Within HSE06, Ca<sub>2</sub>O<sub>6</sub>Rb<sub>3</sub>Rh (space group C2/m, monoclinic) is found to have a theoretical least direct gap of 1.72 eV.

F<sub>3</sub>IMn<sub>2</sub> (space group C2, monoclinic) was studied in r2SCAN+U, where its largest atomic moment equals 4.03 μB, its magnetisation equals 0.00 T and its lead of parallel spins over the best other order equals -27 meV per magnetic atom.

Al<sub>2</sub>NiPt (space group I-4m2, tetragonal) was studied in PBEsol, where its lowest optical phonon at the zone centre (negative if imaginary) equals 142.4 cm⁻¹, its resistivity from phonons at 300 K (in the basal plane) equals 8.953 μΩ cm, its resistivity from phonons at 300 K (along c) equals 17.05 μΩ cm, its electron-phonon coupling constant λ equals 0.301 and its electrons' mean free path at 300 K equals 15.50 nm.

Within MACE-MPA-0 (machine-learned potential), CaCu<sub>2</sub>La<sub>2</sub>O<sub>6</sub>(101) surface (space group I4/mmm, tetragonal) (film thickness 3.7 Å) is found to have a surface energy of 0.66 J/m².

As<sub>2</sub>O<sub>8</sub>Te (space group P2<sub>1</sub>/c, monoclinic) was studied in HSE06, where its theoretical least direct gap equals 3.44 eV.

Within r2SCAN, Ge<sub>2</sub>LaNi (space group Cmcm, orthorhombic) is found to have a formation energy of -0.81 eV per atom.

Within r2SCAN+rVV10, C<sub>24</sub>H<sub>40</sub>O<sub>6</sub> (space group P-1, triclinic) is found to have a nearest neighbours (H–O) of 0.97 Å, a nearest neighbours (C–H) of 1.09 Å, a nearest neighbours (C–O) of 1.22 Å and a nearest neighbours (C–C) of 1.33 Å.

PtCu8Au2 (space group Immm) was studied in r2SCAN, where its states at Fermi level with spin-orbit coupling equals 0.31 per eV per atom.

Within r2SCAN+rVV10 with HSE06 band edges, interstitial yttrium in MgSe<sub>4</sub>Y<sub>2</sub> spinel (Δμ at the growth limit of lowest defect ΔH<sub>f</sub>) (remark: further charges may be stable) is found to have a formation energy with Fermi level in mid gap of -0.96 eV.

Within r2SCAN, NiRu<sub>5</sub>Y<sub>6</sub> (space group Cmmm, orthorhombic) is found to have a states at the Fermi level per eV per atom of its element (Y 4d) of 0.36, a states at the Fermi level per eV per atom of its element (Ni 3d) of 0.44 and a states at the Fermi level per eV per atom of its element (Ru 4d) of 0.50.

Within r2SCAN+rVV10, C<sub>16</sub>H<sub>15</sub>ClN<sub>2</sub>O<sub>2</sub>S (space group P-1, triclinic) is found to have a nearest neighbours (H–O) of 0.97 Å, a nearest neighbours (H–N) of 1.05 Å, a nearest neighbours (C–H) of 1.08 Å, a nearest neighbours (C–O) of 1.23 Å, a nearest neighbours (C–N) of 1.31 Å and a nearest neighbours (C–C) of 1.38 Å.

Within PET-MAD-S 1.6 (machine-learned potential), As<sub>3</sub>Ga<sub>2</sub>In<sub>4</sub>P<sub>3</sub> (space group Pmm2, orthorhombic) is found to have a shear modulus (Hill average) of 33.01 GPa, a Young's modulus (Hill average) of 84.30 GPa, a Poisson's ratio (Hill average) of 0.277, a Vickers hardness (empirical estimate) of 4.985 GPa, a longitudinal speed of sound in a polycrystal of 4.602 km/s and a transverse speed of sound in a polycrystal of 2.557 km/s.

A copper vacancy in Cu<sub>2</sub>MgSSiTe<sub>3</sub> (space group Cm, monoclinic) was studied in HSE06, where its transition level above valence band (0/-1) equals 0.06 eV and its transition level below conduction band (0/-1) equals 1.66 eV.

Within r2SCAN, Mg<sub>4</sub>NiZn<sub>3</sub> (space group P4/mmm, tetragonal) is found to have a colour CIELAB (L*) of 91, a colour CIELAB (a*) of 0.00, a colour CIELAB (b*) of 2 and a colour CIELAB (C*) of 2.

Ni<sub>5</sub>Sc<sub>4</sub>Sr (space group P4/mmm, tetragonal) was studied in r2SCAN, where its elastic constant (C11) equals 142 GPa, its elastic constant (C12) equals 70.8 GPa, its elastic constant (C13) equals 58.8 GPa, its elastic constant (C33) equals 170 GPa, its elastic constant (C44) equals 33.9 GPa and its elastic constant (C66) equals 45.2 GPa.

Hg<sub>2</sub>MgZr (space group P4/mmm, tetragonal) was studied in r2SCAN, where its interband ε2 (0.5 eV) equals 41, its interband ε2 (0.75 eV) equals 42, its interband ε2 (1 eV) equals 40, its interband ε2 (1.25 eV) equals 16, its interband ε2 (1.5 eV) equals 16 and its interband ε2 (2 eV) equals 20.

AcF<sub>6</sub>LiZn (space group P312, trigonal) was studied in r2SCAN, where its volume equals 13.9 Å³ per atom.

Within r2SCAN+rVV10 and r2SCAN, MoSe<sub>2</sub>Te<sub>4</sub>W<sub>2</sub> (space group P3m1, trigonal) is found to have a hole Frohlich coupling of 0.069, a hole polaron binding of 2.0 meV and a mean longitudinal polar phonon of 29 meV.

Al<sub>2</sub>Sr<sub>3</sub>Zn<sub>3</sub> (space group Cmcm, orthorhombic) was studied in r2SCAN, where its formation energy equals -0.25 eV per atom.

Within r2SCAN+U+rVV10, F<sub>4</sub>V (space group Cmmm, orthorhombic) is found to have a magnetisation of 0.19 T.

NiRhSn<sub>4</sub>Sr<sub>2</sub> (space group Amm2, orthorhombic) was studied in r2SCAN, where its interband ε2 (3 eV) equals 13 and its interband ε2 (5 eV) equals 8.0.

Electrons in the conduction band of CdCu<sub>2</sub>S<sub>2</sub>Se<sub>2</sub>Sn (space group Fmm2, orthorhombic) was studied in HSE06 with spin–orbit coupling, where its highest power factor over relaxation time (300 K) equals 1.3 ×10¹⁰ W/(m K² s), its highest power factor over relaxation time (600 K) equals 3.7 ×10¹⁰ W/(m K² s) and its highest power factor over relaxation time (900 K) equals 7.9 ×10¹⁰ W/(m K² s).

Within r2SCAN, the 121Sb nuclear gamma resonance (NGR) spectrum of LaNiPdSbSn (space group P4/nmm, tetragonal) is found to have an isomer shift against InSb (Sb) of 1.83 mm/s, a quadrupole coupling (Sb) of -1.08 mm/s, a field gradient Vzz (Sb) of 2.46 ×10²¹ V/m² and a field gradient's asymmetry (Sb) of 0.00.

Br<sub>5</sub>LaNaRb (space group C2/c, monoclinic) was studied in r2SCAN+rVV10, where its energy above hull equals 105 meV/atom, its cohesive energy equals 3.72 eV/atom and its density equals 3.51 g/cm³.

As<sub>2</sub>Ca<sub>2</sub>Cd (space group Cmc2<sub>1</sub>, orthorhombic) was studied in r2SCAN+rVV10, where its bulk modulus equals 48 GPa.

Within r2SCAN+rVV10, C<sub>6</sub>H<sub>10</sub>N<sub>2</sub>O<sub>4</sub> (space group Ibam, orthorhombic) is found to have an electrons per atom (filled shells, C 2p) of 2.4, a band centre from the valence band top (filled shells, C 2p) of -5.37 eV, an electrons per atom (filled shells, H 1s) of 0.5, a band centre from the valence band top (filled shells, H 1s) of -7.76 eV, an electrons per atom (filled shells, O 2p) of 4.7 and a band centre from the valence band top (filled shells, O 2p) of -3.62 eV.

Within RPBE, Ni<sub>5</sub>SbZn<sub>2</sub>(114) surface (space group I4/mmm, tetragonal) is found to have an adsorption energy of H by RPBE of -0.643 eV.

Within r2SCAN+rVV10, C<sub>4</sub>H<sub>10</sub>Cl<sub>3</sub>N<sub>2</sub>O<sub>2</sub>U (space group P-1, triclinic) is found to have a largest spin moment within a sphere of 2.50 μB.

Within r2SCAN, HgRh<sub>2</sub>Se<sub>4</sub> (space group Fd-3m, cubic) is found to have a theoretical least direct gap with spin-orbit coupling of 0.39 eV.

Ag<sub>4</sub>LaY<sub>3</sub> (space group P4/mmm, tetragonal) was studied in r2SCAN, where its permittivity at 633 nm (ε1) equals -4.4 and its permittivity at 633 nm (ε2) equals 7.4.

Within r2SCAN with spin–orbit coupling, electrons in the conduction band of AsBeGeP (space group Cc, monoclinic) (remark: The undoped crystal's own electrons and holes change the coefficient by 10 μV/K or more up to 10¹⁸ per cm³ at 900 K, and the second set's often at heavier doping and lower temperature too. Those values hang on the gap, and on giving electrons and holes the same relaxation time. r2SCAN usually makes a gap too narrow. HSE06 gives these bands a gap of 1.33 eV) is found to have a highest power factor over relaxation time (300 K) of 5.2 ×10¹⁰ W/(m K² s), a highest power factor over relaxation time (600 K) of 24 ×10¹⁰ W/(m K² s) and a highest power factor over relaxation time (900 K) of 57 ×10¹⁰ W/(m K² s).

A defect pair of a nitrogen vacancy and boron on the silicon site in beta-N<sub>4</sub>Si<sub>3</sub> (space group P6<sub>3</sub>/m, hexagonal) was studied in r2SCAN (remark: B_Si–v_N(-4) can rearrange into a lower defect; the host may rearrange around B_Si–v_N(-4); B_Si–v_N(-4) may not be converged), where its metastable transition level above valence band (-3/-4) equals 5.04 eV.